Formula & Symmetry & Theory & Result \\
\hline
Rb$_{2}$Sn(CO$_{3}$)$_{2}$ & R$\bar{3}$m, no. 166 & r2SCAN & unit cell volume (hexagonal axes, Z = 3) 518.4 Å³; volume per atom 15.71 Å³ \\
GdMg$_{2}$Ag$_{4}$ & I4/mmm, no. 139 & r2SCAN & unit-cell volume (Z = 2) 279.0 Å³; volume per atom 19.93 Å³ \\
PtIr & R$\bar{3}$m, no. 166 & PBE & cell volume (hexagonal axes, Z = 3) 90.15 Å³ \\
Cs$_{2}$MnCl$_{4}$ & I4/mmm, no. 139 & PBE & unit-cell volume (Z = 2) 459.3 Å³ \\
Mg$_{2}$ZnTeO$_{6}$ & Pna2$_{1}$, no. 33 & r2SCAN+rVV10 & conventional cell volume 437.6 Å³; number of atoms in the cell 40; volume per atom 10.94 Å³ \\
Y$_{2}$In$_{3}$N$_{5}$ & Immm, no. 71 & PBEsol & conventional cell volume 266.7 Å³; number of atoms in the cell 20; volume per atom 13.34 Å³ \\
SnSiO$_{4}$ & R$\bar{3}$m, no. 166 & PBE & cell volume (hexagonal axes) 821.2 Å³; number of atoms in the cell 36 \\
Ca$_{2}$ScWO$_{6}$ & C2/m, no. 12 & r2SCAN+U & cell volume (20 atoms) 244.4 Å³ \\
Be2GeP4Ti & I-4, tetragonal & HSE06 & volume of the unit cell (16 atoms) 287.9 Å³; volume per atom 18.00 Å³ \\
Sc$_{10}$Si$_{3}$Sb$_{3}$ & P$\bar{6}$2m, no. 189 & r2SCAN & unit cell volume 339.7 Å³; number of formula units Z 1 \\
MnNi$_{5}$ & P$\bar{6}$m2, no. 187 & PET-OMat-S (machine-learned potential) & unit cell volume (6 atoms) 64.77 Å³; volume per atom 10.79 Å³ \\
TaNbN$_{2}$ & P$\bar{6}$m2, no. 187 & PBE & conventional cell volume 43.76 Å³; number of formula units Z 1 \\
Y2ScInN4 & R3m & LDA & cell volume (hexagonal axes) 305.7 Å³; number of atoms in the cell 24 \\
ScPt2Hg & P4/mmm & PET-MAD-S 1.6 (machine-learned potential) & unit cell volume 69.43 Å³; number of atoms in the cell 4 \\
Co$_{3}$IrSi$_{8}$ & Cmmm, no. 65 & SevenNet-l3i5 (machine-learned potential) & unit cell volume 322.0 Å³; number of formula units Z 2 \\
CuGaAsCl & R3m, no. 160 & LDA & unit-cell volume (hexagonal axes) 206.7 Å³; number of formula units Z 3 \\
Li$_{6}$WN$_{4}$ & P4$_{2}$/nmc, no. 137 & HSE06+D3 & volume of the conventional unit cell 202.2 Å³; number of formula units Z 2; volume per atom 9.190 Å³ \\
Sr2MgWO6 & Fm-3m & PBEsol & volume of the unit cell (40 atoms) 492.8 Å³ \\
GdTe2 & Pbcm & r2SCAN & unit-cell volume 387.0 Å³; number of formula units Z 4 \\
CaScS$_{2}$ & P4/mmm, no. 123 & LAK & unit-cell volume (4 atoms) 82.47 Å³ \\
Ru$_{2}$GeSi & P2$_{1}$, no. 4 & r2SCAN & unit cell volume 109.6 Å³; number of atoms in the cell 8 \\
Ti$_{2}$NbIn & Fm$\bar{3}$m, no. 225 & PBEsol & cell volume 278.9 Å³; number of formula units Z 4 \\
K$_{4}$ThS$_{4}$ & C2/m, no. 12 & r2SCAN & unit cell volume 600.0 Å³; number of formula units Z 2 \\
LaAu$_{2}$InO$_{4}$ & P$\bar{3}$m1, no. 164 & HSE06 & unit cell volume (Z = 1) 137.5 Å³ \\
PdAuNiSn & P3m1 & SCAN+rVV10 & volume of the unit cell 70.23 Å³; number of atoms in the cell 4 \\
Zr$_{3}$Ga$_{4}$ & Immm, no. 71 & r2SCAN & unit-cell volume 260.9 Å³; number of atoms in the cell 14 \\
gamma-LiAlO$_{2}$ & - & PET-MAD-S 1.6 (machine-learned potential) & cell volume V 166.2 Å³; number of atoms in the cell 16 \\
Sr$_{2}$HfO$_{4}$ & P4$_{2}$/ncm, no. 138 & HSE06 & cell volume (Z = 4) 426.2 Å³ \\
Al$_{3}$B$_{5}$N$_{8}$ & P3m1, no. 156 & LDA & unit cell volume (16 atoms) 156.7 Å³; volume per atom 9.794 Å³ \\
Na$_{3}$YBr$_{6}$ & P2$_{1}$/c, no. 14 & r2SCAN & cell volume 592.0 Å³; number of atoms in the cell 20 \\
Zr6Si2Al & P-62m & r2SCAN & unit cell volume (9 atoms) 183.0 Å³; volume per atom 20.33 Å³ \\
GaAlNP & Pmn2$_{1}$, no. 31 & PET-OMat-S (machine-learned potential) & unit cell volume (Z = 2) 125.2 Å³; volume per atom 15.65 Å³ \\